DFT results

r²SCAN+rVV10 run on Ag4TeSe5 in Pm, No. 6 finished: cell volume V = 231.1 Å³, number of formula units Z = 1
SCAN+rVV10 run on AgGaGeSe4 in I-4, No. 82 finished: volume of the unit cell (Z = 2) = 347.5 Å³
r²SCAN0 run on RbYHf2O6 in P2/m finished: conventional cell volume (60 atoms) = 1087 Å³, volume per atom = 18.11 Å³
PBE run on CuScW2O8 in P2, No. 3 finished: volume of the conventional unit cell = 141.0 Å³, number of atoms in the cell = 12
PBE+D3(BJ) run on WMo2VTe8 in Pm, No. 6 finished: cell volume V (12 atoms) = 286.4 Å³
r2SCAN run on K2CdZn2GeTe6 in C2/c, No. 15 finished: conventional cell volume = 3342 Å³, number of formula units Z = 8
r2SCAN run on Ag4GaTa3O12 in R-3, No. 148 finished: unit-cell volume (hexagonal axes, Z = 3) = 695.4 Å³
r2SCAN run on VMnFeGa in P-43m (remark: doubtful: the run may have ended in a false, metastable or unconverged electronic or spin state) finished: volume of the conventional unit cell = 213.6 Å³, number of atoms in the cell = 16